Computed values

DD-r²SCANH gives RbAgPtF6 in P312 a calculated E_g (direct) of 6.699 eV. r²SCAN+rVV10 gives La6GeBi2Te3 in C2/m a C46 of -9.5 GPa. r2SCAN meta-GGA gives Zn5Ag6Cu in Immm a 3d-projected electron count per Cu site in the occupied bands of 9.8, a mean energy of the filled copper 3d states measured from the Fermi level of -2.66 eV, a 4d-projected electron count per Ag site in the occupied bands of 9.9, a mean energy of the filled silver 4d states measured from the Fermi level of -5.36 eV, a 3d-projected electron count per Zn site in the occupied bands of 10 and a mean energy of the filled zinc 3d states measured from the Fermi level of -7.81 eV. PET-MAD-S 1.6 (machine-learned potential) gives Pt6Mg2C in Fm-3m a min. optical phonon freq. at Γ (imag. as negative) of 71.08 1/cm. r2SCAN meta-GGA predicts that the (2-10) V6Cu2O15 surface in P-1 (top layer Cu, then V6O15) has a mean of the two principal surface stresses (tension positive) of 1.5 N/m. r²SCAN with HSE06 band edges predicts that YSn3 on ZnO(0001) (remark: this method failed its lab check) has an n-type Schottky barrier height of -0.04 eV and a p-type Schottky barrier height of 2.54 eV. r²SCAN + SOC gives BaAg2SnSe3S in P1 (remark: The undoped crystal's own electrons and holes change the coefficient by 10 μV/K or more up to 10¹⁸ per cm³ at 600 K and up to 10¹⁹ at 900 K, and the second set's often at heavier doping and lower temperature too. Those values hang on the gap, and on giving electrons and holes the same relaxation time. r2SCAN usually makes a gap too narrow. HSE06 gives these bands a gap of 0.98 eV) a smallest eigenvalue of the σ/τ tensor at zero doping and 300 K of 2.6e-05 ×10¹⁸ per Ω m s, a smallest eigenvalue of the σ/τ tensor at zero doping and 600 K of 0.010 ×10¹⁸ per Ω m s and a smallest eigenvalue of the σ/τ tensor at zero doping and 900 K of 0.096 ×10¹⁸ per Ω m s. r2SCAN meta-GGA predicts that Sn2Ga2Au7Ag in I4/mmm has a bare Drude plasma energy of 5.25 eV, a smallest principal Drude plasma energy ħω_p of 3.52 eV, a lowest volume plasmon energy E_p of 9.85 eV, a −ε′/ε″ (633 nm) of 1.2, a solar absorptance of an opaque sample of 22 % and a T_vis of a 10 nm film of 24 %. r²SCAN+rVV10 gives VTi4Te8 in R-3m a size of the spin moment per vanadium atom with spin-orbit interaction included of 2.51 μB and a total spin magnetic moment with spin-orbit coupling of 0.79 μB per formula unit. r2SCAN meta-GGA predicts that NaLi2TaO4 in I-42m has an atomization energy per atom with SOC of 5.47 eV per atom. r2SCAN meta-GGA predicts that Ca5MgZn6 in Immm has a reflectance at a wavelength of 450 nm of 59 %, a reflectance at a wavelength of 550 nm of 57 %, a reflectance at a wavelength of 633 nm of 57 % and a reflectance at a wavelength of 650 nm of 60 %. r²SCAN + SOC predicts that electron carriers in Zn3N2 in Ia-3 (remark: The undoped crystal's own electrons and holes change the coefficient by 10 μV/K or more up to 10¹⁸ per cm³ at 600 K and up to 10¹⁹ at 900 K, and the second set's often at heavier doping and lower temperature too. Those values hang on the gap, and on giving electrons and holes the same relaxation time. r2SCAN usually makes a gap too narrow. HSE06 gives these bands a gap of 0.93 eV) has a (PF/τ)_max (300 K) of 0.55 ×10¹⁰ W/(m K² s), a (PF/τ)_max (600 K) of 2.0 ×10¹⁰ W/(m K² s) and a (PF/τ)_max (900 K) of 4.3 ×10¹⁰ W/(m K² s). HSE06 + SOC gives hole-type charge carriers in orthorhombic SnCa2 a thermoelectric power (TEP) at 900 K with doping of 1e+18 per cubic centimetre of -29 uV/K, a thermoelectric power (TEP) at 900 K with doping of 1e+19 per cubic centimetre of 145 uV/K, a thermoelectric power (TEP) at 900 K with doping of 1e+20 per cubic centimetre of 162 uV/K and a thermoelectric power (TEP) at 900 K with doping of 1e+21 per cubic centimetre of 47 uV/K. r2SCAN meta-GGA predicts that Ga2IrSc2 in P4/mbm has a mean atoms-in-molecules (AIM) charge on Sc of 1.56 e, a mean atoms-in-molecules (AIM) charge on Ir of -1.53 e and a mean atoms-in-molecules (AIM) charge on Ga of -0.79 e. r²SCAN+U gives Fe2SrBa2O6 in I4/mmm an electron effective mass m* of 1.40 m₀. r²SCAN+rVV10 gives AcPm2Tl3Te6 in C2/m (remark: 4f levels left out) an energy above hull (E_hull) of 13 meV/atom, a theoretical density of 7.12 g cm⁻³ and a heat of formation with spin-orbit effects included of -1.233 eV per atom.